First-principles data

At the r2SCAN level, ErMnSi (space group Pnma) shows an energy above hull of 0.0 meV/atom, a states at Fermi level of 0.76 per eV per atom, an unenhanced Sommerfeld coefficient of 5.40 mJ/(mol K²), a density of 7.49 g/cm³ and a net moment without 4f moments of 0.00 μB per formula unit.
According to r2SCAN, CoIrGa₂ (space group Fm3̄m) has an energy above hull of 33 meV/atom, a cohesive energy of 4.73 eV/atom, a states at Fermi level of 0.25 per eV per atom, an unenhanced Sommerfeld coefficient of 2.36 mJ/(mol K²), a density of 12.44 g/cm³ and a formation energy with spin-orbit coupling of -0.331 eV/atom.
At the r2SCAN level, CaYSn₆ (space group P4/mmm) shows an energy above hull of 59 meV/atom, a cohesive energy of 3.61 eV/atom, a states at Fermi level of 0.39 per eV per atom, an unenhanced Sommerfeld coefficient of 7.36 mJ/(mol K²), a density of 6.66 g/cm³ and a formation energy with spin-orbit coupling of -0.385 eV/atom.
At the r2SCAN level, Y₃NiAl₃Ge₂ (space group P6̄2m) shows an energy above hull of 0.0 meV/atom, a cohesive energy of 4.76 eV/atom, a states at Fermi level of 0.46 per eV per atom, an unenhanced Sommerfeld coefficient of 9.81 mJ/(mol K²) and a density of 5.28 g/cm³.
At the r2SCAN level, ZrNiCuIn (space group F4̄3m) shows an energy above hull of 0.0 meV/atom, a cohesive energy of 4.54 eV/atom, a states at Fermi level of 0.38 per eV per atom, an unenhanced Sommerfeld coefficient of 3.60 mJ/(mol K²) and a density of 8.63 g/cm³.
According to r2SCAN, Y₂RuPdC (space group P4/mmm) has an energy above hull of 42 meV/atom, a cohesive energy of 5.82 eV/atom, a states at Fermi level of 0.51 per eV per atom, an unenhanced Sommerfeld coefficient of 6.05 mJ/(mol K²) and a density of 7.05 g/cm³.
According to r2SCAN, Mn₃NiAl₄ (space group Pmmm) has an energy above hull of 43 meV/atom, a cohesive energy of 3.96 eV/atom, a states at Fermi level of 0.45 per eV per atom, an unenhanced Sommerfeld coefficient of 8.56 mJ/(mol K²) and a density of 5.22 g/cm³.
At the r2SCAN level, CaZn₂Ge₂ (space group C2/m) shows an energy above hull of 13 meV/atom, a cohesive energy of 2.94 eV/atom, a states at Fermi level of 0.11 per eV per atom, an unenhanced Sommerfeld coefficient of 1.30 mJ/(mol K²) and a density of 5.49 g/cm³.
At the r2SCAN level, MnFeAs4 (space group P2/m) shows an energy above hull of 12 meV/atom, a cohesive energy of 3.43 eV/atom, a states at Fermi level of 0.09 per eV per atom, an unenhanced Sommerfeld coefficient of 1.26 mJ/(mol K²) and a density of 6.84 g/cm³.
According to r2SCAN, Sr₃Mg₂Au₃In (space group Amm2) has an energy above hull of 21 meV/atom, a cohesive energy of 3.05 eV/atom, a states at Fermi level of 0.56 per eV per atom, an unenhanced Sommerfeld coefficient of 11.97 mJ/(mol K²), a density of 7.11 g/cm³ and a formation energy with spin-orbit coupling of -0.669 eV/atom.
At the r2SCAN level, Y3MgFe (space group C2/m) shows an energy above hull of 81 meV/atom, a cohesive energy of 3.72 eV/atom, a states at Fermi level of 0.81 per eV per atom, an unenhanced Sommerfeld coefficient of 9.50 mJ/(mol K²) and a density of 4.22 g/cm³.
According to r2SCAN, SrCaNi10 (space group Pmmm) has an energy above hull of 22 meV/atom, a cohesive energy of 4.23 eV/atom, a states at Fermi level of 0.89 per eV per atom, an unenhanced Sommerfeld coefficient of 25.2 mJ/(mol K²) and a density of 7.18 g/cm³.
According to r2SCAN, ScCo₂SiC (space group Cmcm) has an energy above hull of 0.0 meV/atom, a cohesive energy of 5.69 eV/atom, a states at Fermi level of 0.30 per eV per atom, an unenhanced Sommerfeld coefficient of 3.50 mJ/(mol K²) and a density of 5.68 g/cm³.
According to r2SCAN, Ti₄SnSe₈ (space group R3̄m) has an energy above hull of 29 meV/atom, a cohesive energy of 4.42 eV/atom, a states at Fermi level of 0.49 per eV per atom, an unenhanced Sommerfeld coefficient of 15.1 mJ/(mol K²), a density of 4.91 g/cm³ and a formation energy with spin-orbit coupling of -1.166 eV/atom.
According to r2SCAN+U, Tl₂Cu₃CrF₁₂ (space group C2/m) has an energy above hull of 32 meV/atom, a states at Fermi level of 0.10 per eV per atom, an unenhanced Sommerfeld coefficient of 4.1 mJ/(mol K²), a density of 5.55 g/cm³ and a formation energy with spin-orbit coupling of -2.119 eV/atom.
According to r2SCAN+rVV10, SrLa₂AlO (space group P4/mmm) has an energy above hull of 42 meV/atom, a cohesive energy of 4.80 eV/atom, a states at Fermi level of 0.40 per eV per atom, an unenhanced Sommerfeld coefficient of 4.70 mJ/(mol K²) and a density of 5.27 g/cm³.